Ba8Ag2Au (C2/m) by r²SCAN -> net spin moment (with spin-orbit coupling) 0.67 μB per formula unit
MgZr2C (P63/mmc) by r²SCAN -> absorption of a small sphere in water (400 to 700 nm) 21 μm²/μm³, absorption of a small sphere in water (700 to 1350 nm) 6.7 μm²/μm³
HfRh2Zn (Fm-3m) by r²SCAN -> lowest optical phonon at the zone centre (negative if imaginary) 166.8 cm⁻¹
ScRh3C (Pm-3m) by r2SCAN with spin–orbit coupling (remark: The undoped crystal's own electrons and holes change the coefficient by 10 μV/K or more up to 10²⁰ per cm³ at 300 K, up to 10²¹ at 600 K and up to 10²¹ at 900 K, and the second set's often at heavier doping and lower temperature too. Those values hang on the overlap, and on giving electrons and holes the same relaxation time. r2SCAN can close a real gap. HSE06 gives these bands no gap) -> undoped conductivity over relaxation time (300 K) 16 ×10¹⁸ per Ω m s, undoped conductivity over relaxation time (600 K) 24 ×10¹⁸ per Ω m s, undoped conductivity over relaxation time (900 K) 35 ×10¹⁸ per Ω m s